Simulation summary

| Formula | Symmetry | Case | Theory | Remark | Result | measured |
|---|---|---|---|---|---|---|
| L12 AlCo₃ | - | +3% (001) biaxial strain, out-of-plane dimension fixed | PBEsol+DMFT | - | electronic heat capacity coefficient γ 55.08 mJ/(mol K²) | - |
| Cu | R-3m | - | PET-OMAD-S (machine-learned potential) | - | lowest optical phonon at the zone centre (negative if imaginary) 92.64 cm⁻¹; mean linear thermal expansion coefficient at 300 K 15.62 10⁻⁶/K; thermal expansion coefficient across the c axis at 300 K 14.96 10⁻⁶/K; thermal expansion coefficient along the c axis at 300 K 16.95 10⁻⁶/K; mean Grüneisen parameter at 300 K 2.066; heat capacity at constant pressure at 300 K 24.20 J/(mol K) | Cu (Fm-3m): linear thermal expansion coefficient 16.8 10⁻⁶/K (hard drawn), heat capacity 24.1 J/(mol K); Cu (cubic, Fm-3m): linear thermal expansion coefficient 17 10⁻⁶/K (298 K), linear thermal expansion coefficient 16 10⁻⁶/K (single crystal, 298 K); Cu (phase not stated): Grüneisen parameter 2 (normal density) |
| CuNi2Se4 | Fd-3m | - | r²SCAN | - | energy above hull 0.0 meV/atom; cohesive energy 3.67 eV/atom; states at Fermi level 0.46 per eV per atom; unenhanced Sommerfeld coefficient 7.63 mJ/(mol K²); density 6.45 g/cm³ | - |
| Si2TeS3 | C2 | - | GGA-PBEsol | - | mean electronic relative permittivity 6.383; mean linear thermal expansion coefficient at 300 K 10.02 10⁻⁶/K; mean Grüneisen parameter at 300 K 0.475; heat capacity at constant pressure at 300 K 127.98 J/(mol K); entropy at 298.15 K 169.80 J/(mol K); long-wavelength refractive index (mean over directions) 2.526 | - |
| Mg2AlSi2 | P4/mbm | - | r²SCAN | - | energy above hull 124 meV/atom; cohesive energy 3.27 eV/atom; states at Fermi level 0.29 per eV per atom; unenhanced Sommerfeld coefficient 3.40 mJ/(mol K²); density 2.45 g/cm³ | - |
| Sc2Te3 | P-31c | - | r2SCAN+rVV10 | - | vibrational entropy (50 K) 27.5 J/(mol K); vibrational entropy (100 K) 76.5 J/(mol K); vibrational entropy (200 K) 148.5 J/(mol K); vibrational entropy (298 K) 195.5 J/(mol K); vibrational entropy (600 K) 280.5 J/(mol K); vibrational entropy (1000 K) 344.0 J/(mol K) | - |
| MnAu6Sn | P4/mmm | - | r²SCAN | - | energy above hull 77 meV/atom; cohesive energy 3.46 eV/atom; states at Fermi level 0.36 per eV per atom; unenhanced Sommerfeld coefficient 6.88 mJ/(mol K²); density 15.57 g/cm³; formation energy with spin-orbit coupling -0.079 eV/atom | - |
| CsAgBr₂ | Cmcm, orthorhombic | - | r2SCAN+rVV10 | - | vibrational entropy (50 K) 55.6 J/(mol K); vibrational entropy (100 K) 110.8 J/(mol K); vibrational entropy (200 K) 176.0 J/(mol K); vibrational entropy (298 K) 214.8 J/(mol K); vibrational entropy (600 K) 284.0 J/(mol K); vibrational entropy (1000 K) 335.2 J/(mol K) | - |
| Pt2Cu5 | C2/m | - | r²SCAN | - | energy above hull 35 meV/atom; cohesive energy 4.53 eV/atom; states at Fermi level 0.31 per eV per atom; unenhanced Sommerfeld coefficient 5.11 mJ/(mol K²); density 13.26 g/cm³; formation energy with spin-orbit coupling -0.118 eV/atom | - |
| B20 CrGe | P2₁3, cubic | - | PBEsol+DMFT | - | electronic heat capacity coefficient γ 13.390 mJ/(mol K²) | - |
| SrAg₂GeS₄ | I222, orthorhombic | - | r²SCAN | - | vibrational entropy (50 K) 52.8 J/(mol K); vibrational entropy (100 K) 123.2 J/(mol K); vibrational entropy (200 K) 227.2 J/(mol K); vibrational entropy (298 K) 298.4 J/(mol K); vibrational entropy (600 K) 432.0 J/(mol K); vibrational entropy (1000 K) 532.8 J/(mol K) | - |
| Ag₃MnF₇ | Cm, monoclinic | - | r2SCAN+U | - | isochoric heat capacity (50 K) 79 J/(mol K); isochoric heat capacity (100 K) 152 J/(mol K); isochoric heat capacity (200 K) 220 J/(mol K); isochoric heat capacity (298 K) 245 J/(mol K); isochoric heat capacity (600 K) 266 J/(mol K); isochoric heat capacity (1000 K) 272 J/(mol K) | - |
| TaTiPtSe6 | Cm | - | PBEsol+DMFT | - | electronic heat capacity coefficient γ 12.411 mJ/(mol K²) | - |
| Sr₂Bi₂O₂Se₃ | C2/m, monoclinic | - | r²SCAN | - | isochoric heat capacity (50 K) 92.7 J/(mol K); isochoric heat capacity (100 K) 152.1 J/(mol K); isochoric heat capacity (200 K) 193.5 J/(mol K); isochoric heat capacity (298 K) 207.9 J/(mol K); isochoric heat capacity (600 K) 219.6 J/(mol K); isochoric heat capacity (1000 K) 223.2 J/(mol K) | - |
| V₃Fe₄ | I4/mmm, tetragonal | biaxially strained by +1% in the (001) plane | PBEsol+DMFT | - | electronic heat capacity coefficient γ 114.03 mJ/(mol K²) | - |
| CoNi₇ | P-6m2, hexagonal | - | r²SCAN | - | isochoric heat capacity (50 K) 32.8 J/(mol K); isochoric heat capacity (100 K) 108.0 J/(mol K); isochoric heat capacity (200 K) 168.0 J/(mol K); isochoric heat capacity (298 K) 184.0 J/(mol K); isochoric heat capacity (600 K) 196.0 J/(mol K); isochoric heat capacity (1000 K) 198.4 J/(mol K) | - |
| Ca₃Pt₈Au | R3m, rhombohedral | - | r²SCAN | - | energy above hull 3 meV/atom; cohesive energy 5.40 eV/atom; states at Fermi level 0.64 per eV per atom; unenhanced Sommerfeld coefficient 18.1 mJ/(mol K²); density 14.26 g/cm³; formation energy with spin-orbit coupling -0.781 eV/atom | - |
| Ba₂N | R-3m, rhombohedral | - | r2SCAN+rVV10 | - | isochoric heat capacity (50 K) 34.8 J/(mol K); isochoric heat capacity (100 K) 54.9 J/(mol K); isochoric heat capacity (200 K) 67.8 J/(mol K); isochoric heat capacity (298 K) 71.4 J/(mol K); isochoric heat capacity (600 K) 73.8 J/(mol K); isochoric heat capacity (1000 K) 74.4 J/(mol K) | - |
| Y4Cu2ZnAl | R-3m | - | r²SCAN | - | energy above hull 48 meV/atom; cohesive energy 3.96 eV/atom; states at Fermi level 0.68 per eV per atom; unenhanced Sommerfeld coefficient 12.72 mJ/(mol K²); density 5.39 g/cm³ | - |
| Ni₂PtZn | I4/mmm, tetragonal | - | r²SCAN | - | energy above hull 100 meV/atom; cohesive energy 4.33 eV/atom; states at Fermi level 0.92 per eV per atom; unenhanced Sommerfeld coefficient 8.64 mJ/(mol K²); density 12.64 g/cm³; formation energy with spin-orbit coupling -0.214 eV/atom | - |
| V₁₂SnGe₃ | Pmmm, orthorhombic | - | r²SCAN | - | energy above hull 21 meV/atom; cohesive energy 4.74 eV/atom; states at Fermi level 1.23 per eV per atom; unenhanced Sommerfeld coefficient 46.2 mJ/(mol K²); density 7.17 g/cm³; formation energy with spin-orbit coupling -0.304 eV/atom | - |
| MgPd4Pt4 | I4/mmm | - | r²SCAN | - | energy above hull 25 meV/atom; cohesive energy 4.81 eV/atom; states at Fermi level 1.06 per eV per atom; unenhanced Sommerfeld coefficient 22.50 mJ/(mol K²); density 15.05 g/cm³; formation energy with spin-orbit coupling -0.270 eV/atom | - |
| TaMoCN | Imm2, orthorhombic | - | r²SCAN | - | energy above hull 52 meV/atom; cohesive energy 7.20 eV/atom; states at Fermi level 0.02 per eV per atom; unenhanced Sommerfeld coefficient 0.20 mJ/(mol K²); density 11.87 g/cm³; formation energy with spin-orbit coupling -0.704 eV/atom | - |
| (MgO)₀.₄₇₃(Al₂O₃)₀.₂₁₂(SiO₂)₀.₃₁₅ glass | - | - | r2SCAN+rVV10 | a learned potential made the glass | vibrational entropy at 300 K 1.73 k_B per atom; zero-point energy 89.6 meV/atom | - |
| Ca₂In₂Bi₃ | C2/m, monoclinic | - | r2SCAN+rVV10 | - | energy above hull 84 meV/atom; cohesive energy 2.98 eV/atom; states at Fermi level 0.22 per eV per atom; unenhanced Sommerfeld coefficient 3.64 mJ/(mol K²); density 6.76 g/cm³; formation energy with spin-orbit coupling -0.492 eV/atom | - |
| Rb₄Pd | P-3m1, trigonal | - | a learned potential, harmonic, at constant volume, without any electrons' part, on a structure that the potential relaxed and DFT didn't | - | harmonic heat capacity at 298 K by a learned potential 124.0 J/(mol K) | - |
| MgInCrO₄ | P4₁22, tetragonal | - | r2SCAN+U | - | vibrational entropy (50 K) 4.9 J/(mol K); vibrational entropy (100 K) 21.0 J/(mol K); vibrational entropy (200 K) 68.6 J/(mol K); vibrational entropy (298 K) 114.1 J/(mol K); vibrational entropy (600 K) 218.4 J/(mol K); vibrational entropy (1000 K) 303.1 J/(mol K) | - |
| CePt2Si2 | P4/nmm | - | r²SCAN | - | energy above hull 0.0 meV/atom; cohesive energy 6.11 eV/atom; states at Fermi level 0.59 per eV per atom; unenhanced Sommerfeld coefficient 6.95 mJ/(mol K²); density 10.92 g/cm³; formation energy with spin-orbit coupling -1.168 eV/atom | Sommerfeld coefficient 120 mJ/(mol K²) (CaBe2Ge2 type, value reached near 2 K) |
| C₆H₁₄Cl₄N₄ | Pnnm, orthorhombic | - | r2SCAN+rVV10 | - | isochoric heat capacity (50 K) 59 J/(mol K); isochoric heat capacity (100 K) 129 J/(mol K); isochoric heat capacity (200 K) 216 J/(mol K); isochoric heat capacity (298 K) 274 J/(mol K); isochoric heat capacity (600 K) 420 J/(mol K); isochoric heat capacity (1000 K) 532 J/(mol K) | - |
| Ti₂VGa | Fm-3m, cubic | double counting: fixed, bands: pbesol, kelvin: 600 | PBEsol+DMFT at 600 K with a fixed double counting | - | magnetic ions' share of the states at the poorer edge of the gap by DMFT, taken as 0 if there is no gap or a wide band sets it 0.00 %; electronic heat capacity coefficient by DMFT 25.2 mJ/(mol K²) | - |
| Zn2VN3 | Cmc21 | - | r²SCAN | - | isochoric heat capacity (50 K) 16.8 J/(mol K); isochoric heat capacity (100 K) 46.2 J/(mol K); isochoric heat capacity (200 K) 86.4 J/(mol K); isochoric heat capacity (298 K) 109.8 J/(mol K); isochoric heat capacity (600 K) 136.8 J/(mol K); isochoric heat capacity (1000 K) 144.6 J/(mol K) | - |
| Hf3NbRu2 | P4/mmm | - | r²SCAN | - | energy above hull 39 meV/atom; cohesive energy 6.89 eV/atom; states at Fermi level 0.63 per eV per atom; unenhanced Sommerfeld coefficient 8.88 mJ/(mol K²); density 12.86 g/cm³; formation energy with spin-orbit coupling -0.545 eV/atom | - |